Simulation summary

Sr(BrO3)2·H2O in C2/c by DFT (r2SCAN) => net magnetic moment per formula unit 0.00 μB
NaFeF3 in Cmcm by WC (remark: other calculations of this phase find no net moment) => net magnetic moment per formula unit 4.0 μB
MnWO4 in P2/c by r2SCAN+D4 (remark: in its own antiferromagnetic order) => net magnetic moment per formula unit 0.00 μB
FeRhAs in P21/m by DFT (r2SCAN) => net magnetic moment per formula unit 0.00 μB
RbInSn3Ge2 in Pc by DFT (r2SCAN) => net magnetic moment per formula unit 0.00 μB
Pd5Au2Hg2Sb in Cmmm by DFT (r2SCAN) => net magnetic moment per formula unit 0.00 μB
YMnW2O8 in P-1 by r2SCAN+U => net magnetic moment per formula unit 0.00 μB
Na4TlVO4 in Pmmn by PBE+U (remark: another spin order may be lower) => net magnetic moment per formula unit 2.0 μB
γ-Na2UF6 by r2SCANh (remark: other calculations of this phase find no net moment) => net magnetic moment per formula unit 2.00 μB
wolframite-type MgWO4 in P2/c by r2SCAN+U => net magnetic moment per formula unit 0.00 μB
CdGeO3 ilmenite in R-3 by rev-vdW-DF2 => net magnetic moment per formula unit 0.00 μB
Na2TlInF6 in Pc by DFT (r2SCAN) => net magnetic moment per formula unit 0.00 μB